First-principles data

monoclinic K2Na2NpS4 (No. 12); r2SCAN+rVV10 shifted to the HSE06 gap; refractive index extrapolated to infinite wavelength: 1.95; clamped-ion dielectric permittivity ε(∞): 3.82; refractive index at a wavelength of 589 nm: 2.04; static electronic birefringence: 0.133; Δn at 589 nm: 0.170; V-number: 13